Calculated properties

Within r2SCAN with spin–orbit coupling, negative charge carriers (e⁻) in Mo2Ba3O9 (space group R-3c) (remark: The electrons are so heavy that they may hop rather than move in bands, which the calculation assumes) is found to have a thermopower S with 1e+18 carriers/cm³ at 600 K of -771 μV K⁻¹, a thermopower S with 1e+19 carriers/cm³ at 600 K of -573 μV K⁻¹, a thermopower S with 1e+20 carriers/cm³ at 600 K of -374 μV K⁻¹ and a thermopower S with 1e+21 carriers/cm³ at 600 K of -174 μV K⁻¹. Free holes in Mo2ScAgO8 (space group P-3m1) was studied in HSE06 with spin–orbit coupling (remark: The holes are so heavy that they may hop rather than move in bands, which the calculation assumes), where its thermopower S with 1e+18 carriers/cm³ at 600 K equals 848 μV K⁻¹, its thermopower S with 1e+19 carriers/cm³ at 600 K equals 650 μV K⁻¹, its thermopower S with 1e+20 carriers/cm³ at 600 K equals 451 μV K⁻¹ and its thermopower S with 1e+21 carriers/cm³ at 600 K equals 251 μV K⁻¹.